Simulation summary

r2SCAN+rVV10 gives RbLa$_2$Br$_7$ [Cmmm] an energy of formation of -2.2 eV/atom.

PET-MAD-S 1.6 (machine-learned potential) predicts that La2YSbP [Pmc21] has an energy of formation of -1.3 eV/atom.